Calculated properties

[DFT (r2SCAN)] La4PdSi3 in Pmm2, #25: unit cell volume (8 atoms) = 209.2 Å³, volume per atom = 26.15 Å³
[HSE03] TaTiSi in I4/mmm, #139: unit cell volume = 186.3 Å³, number of atoms in the cell = 12
[HSE06+D3(BJ)] PdSe2 in Pa-3: unit cell volume (Z = 4) = 228.3 Å³
[DFT-PBEsol] Ba3As2 in P-3m1, #164: unit cell volume (Z = 1) = 181.7 Å³
[r²SCAN+U] KFeF4 in Cmcm, #63: unit cell volume = 366.2 Å³, number of formula units Z = 4
[DFT (r2SCAN)] Ba2Pt2In in C2/c, #15: unit cell volume (20 atoms) = 552.6 Å³
[DFT (r2SCAN)] SiSeO in I2_12_12_1, #24: unit cell volume = 248.2 Å³, number of atoms in the cell = 12
[DFT-PBEsol] TiCoCu4 in F-43m, #216: unit cell volume = 288.7 Å³, number of atoms in the cell = 24